Simulation summary

PBEsol run on sodium beryllium tantalum oxide NaBeTaO4 (space group Pnma) finished: volume of the conventional unit cell (28 atoms) = 333.5 Å³